Calculated properties

B6As(01-12)/hexagonal GaN(10-10) by r2SCAN+rVV10 -> work of separation 3.13 J/m², shortest distance across 1.54 Å, interface dipole 0.459 eV